| Formula | Space group | Case | Functional | Remark | Result |
|---|---|---|---|---|---|
| barium beryllium silicide (BaBeSi) | P4/nmm | - | rev-vdW-DF2 | - | volume 23 Å³ per atom |
| titanium vanadium aluminum carbide (Ti$_3$VAl$_2$C$_2$) | P3m1 | - | r²SCAN | - | states at the Fermi level 0.43 per eV per atom |
| La-Ni-Zn compound La$_3$Ni$_2$Zn$_7$ | R$\bar{3}$m | - | r²SCAN | - | electrons per atom (filled shells, La 5d) 2.9; band centre from the Fermi level (filled shells, La 5d) -2.03 eV; electrons per atom (filled shells, La 4f) 0.2; band centre from the Fermi level (filled shells, La 4f) -1.32 eV; electrons per atom (filled shells, Ni 3d) 9.0; band centre from the Fermi level (filled shells, Ni 3d) -1.61 eV |
| Ti2CrSi2 | P4/mbm | - | r²SCAN | - | mean interband ε2 from 800 to 2500 nm 33 |
| magnesium palladium phosphide (MgPd$_6$P) | R$\bar{3}$ | - | r²SCAN | - | absorption of a small sphere in water (400 to 700 nm) 21 μm²/μm³; absorption of a small sphere in water (700 to 1350 nm) 6.9 μm²/μm³ |
| lanthanum zinc gallium germanide (La$_2$Zn$_3$GaGe$_4$) | P$\bar{4}$m2 | - | r²SCAN | - | mean Bader basin volume (La) 23.0 Å³; mean Bader basin volume (Zn) 15.8 Å³; mean Bader basin volume (Ga) 18.4 Å³; mean Bader basin volume (Ge) 22.7 Å³ |
| Sr2Bi2O2Se3 | C2/m | - | r²SCAN with spin–orbit coupling | The undoped crystal's own electrons and holes change the coefficient by 10 μV/K or more up to 10¹⁸ per cm³ at 900 K, and the second set's often at heavier doping and lower temperature too. Those values hang on the gap, and on giving electrons and holes the same relaxation time. r2SCAN usually makes a gap too narrow. HSE06 gives these bands a gap of 1.24 eV | undoped conductivity over relaxation time (best conducting, 600 K) 0.00066 ×10¹⁸ per Ω m s; undoped conductivity over relaxation time (best conducting, 900 K) 0.035 ×10¹⁸ per Ω m s; undoped conductivity over relaxation time (second, 600 K) 0.00046 ×10¹⁸ per Ω m s; undoped conductivity over relaxation time (second, 900 K) 0.023 ×10¹⁸ per Ω m s; undoped conductivity over relaxation time (third, 600 K) 6.9e-05 ×10¹⁸ per Ω m s; undoped conductivity over relaxation time (third, 900 K) 0.0036 ×10¹⁸ per Ω m s |
| La-Pd-Ag compound La$_3$PdAg | P$\bar{1}$ | - | r²SCAN | - | elastic constant (C24) -1.8 GPa; elastic constant (C25) -0.6 GPa; elastic constant (C26) 7.6 GPa; elastic constant (C34) -2.9 GPa; elastic constant (C35) 0.8 GPa; elastic constant (C36) 1.8 GPa |
| As$_3$TeS$_2$ | P$\bar{3}$m1 | - | PET-MAD-S 1.6 (machine-learned potential) | doubtful: it includes the strain energy of another functional's geometry | formation energy 0.0 eV per atom |
| TiPt6In | P4/mmm | - | r²SCAN | metallic, and in good metals electrons carry most of the heat | electronic thermal conductivity by Wiedemann Franz at 300 K 27 W/(m K); bulk over shear modulus 2.72; longitudinal sound speed 4.44 km/s; transverse sound speed 2.20 km/s; mean sound speed 2.47 km/s; Debye temperature 295 K; minimum lattice thermal conductivity 0.79 W/(m K) |
| La3Si3Sb | P2/m | - | r²SCAN | - | magnetic moment 0.0 μB per atom |
| CsCu3Co4Mn2O12 | C2/m | - | r²SCAN+U | - | bulk modulus 91 GPa |
| zinc manganese selenide (Zn$_2$MnSe$_3$) | Cc | - | r²SCAN and PBEsol+U | - | largest longitudinal e 0.04 C/m²; largest longitudinal d 0.7 pC/N; largest shear d 1.3 pC/N; size of hydrostatic d 0.0 pC/N; largest longitudinal g 8.0 mV m/N; largest thickness coupling k2 0.0 % |
| Cr-Ir-Al compound CrIrAl$_5$ | P4/mmm | - | r²SCAN | - | states at the Fermi level per eV per atom of its element (Cr 3d) 0.80; states at the Fermi level per eV per atom of its element (Ir 5d) 0.41; states at the Fermi level per eV per atom of its element (Al 3p) 0.20 |
| PtP$_2$S$_6$ | C2 | S monovacancy (V$_{S}$), Wyckoff 4c, x = 0.24, y = 0.84, z = 0.24, in the chemical potential limit that most favors the defect | r²SCAN+rVV10 with HSE06 band edges | further charges may be stable | formation energy with Fermi level in mid gap 1.41 eV |
| MnCoGe | Pnma | (101) surface, ending in Ge over Mn | r²SCAN | - | moment within spheres of topmost atoms (Mn) 3.68 μB; moment within spheres of topmost atoms (Co) 1.25 μB |
| Cu2MnGe | P4/mmm | - | r²SCAN | - | mean Bader basin volume (Cu) 12.4 Å³; mean Bader basin volume (Mn) 11.1 Å³; mean Bader basin volume (Ge) 16.1 Å³ |
| K$_3$CuC$_4$N$_4$ | R3c | - | AM05 | - | formation energy -0.2 eV per atom |
| sodium silver yttrium chloride (Na$_2$AgYCl$_6$) | R3 | - | r²SCAN+rVV10 | - | electron effective mass 1.20 electron masses |
| Y3Mn3S8 | R-3m | neutral S-on-Mn antisite (6-fold site), 28-atom cell | HSE06 | not the ground state | density of states within about 0.4 eV of the Fermi level 0.056 states/eV per atom; spin polarisation near the Fermi level 85.90 %; net spin moment of the cell 25 μB; largest spin moment on one atom 4.515 μB |
| Cu$_5$Ti$_5$Ta$_4$NbO$_{25}$ | C2/m | - | r²SCAN | - | formation energy -2.6 eV per atom |
| MgSb2S4 | Pnma | (001) surface | r²SCAN+rVV10 | - | surface ionization energy 6.1 eV |
| Ti$_5$V(PO$_4$)$_6$ | P1 | - | r²SCAN+U shifted to the HSE06 gap | - | refractive index at long wavelengths 2.00; electronic permittivity 3.98; refractive index at 589 nm 1.61; birefringence at long wavelengths 0.592; birefringence at 589 nm 0.756; onset of direct absorption at 1 per μm 1.45 eV |
| InB4Sb5 | Imm2 | - | HSE06 | - | theoretical band gap 0.0 eV |
| silver copper titanium telluride (AgCuTiTe$_3$) | C2/m | - | HSE06 with spin–orbit coupling | - | undoped Seebeck coefficient (300 K) 268 μV/K; undoped Seebeck coefficient (600 K) 96 μV/K; undoped Seebeck coefficient (900 K) 62 μV/K |
| Pd-Cu-Ag compound Pd$_2$CuAg$_2$ | C2/c | - | r²SCAN | - | states at the Fermi level 0.31 per eV per atom |
| rubidium thallium copper chloride (RbTl$_2$CuCl$_5$) | I4/mcm | - | r²SCAN+rVV10 | - | nearest neighbours (Cu–Cl) 2.25 Å; nearest neighbours (Tl–Cl) 3.05 Å; nearest neighbours (Rb–Cl) 3.45 Å |
| C$_6$H$_4$Cl$_3$CsN$_2$O$_3$ | P2$_1$/m | - | r²SCAN+rVV10 | - | electron mass (at 16° from [101]) 3.0 m_e; electron mass (at 12° from [10−1]) 8.4 m_e; electron mass (along b) 9.3 m_e |
| rubidium indium diselenide | C2/c | - | r²SCAN+rVV10 | - | electron mass (at 3° from the normal to the ab plane) 0.31 m_e; electron mass (across that direction) 0.23 m_e |
| V-Cr-Mn compound V$_4$CrMn | P4/mmm | - | r²SCAN | - | magnetisation 0.065 T; spin polarisation at Fermi level -22 % |
| antimony trisulfide | C2/m | H interstitial (H$_{i}$) | HSE06 | - | transition level above valence band (+1/-1) 1.38 eV; transition level below conduction band (+1/-1) 0.39 eV |
| Mg2RhTe | Cmcm | - | r²SCAN | - | absorption of a small sphere in water (400 to 700 nm) 17 μm²/μm³; absorption of a small sphere in water (700 to 1350 nm) 9.7 μm²/μm³ |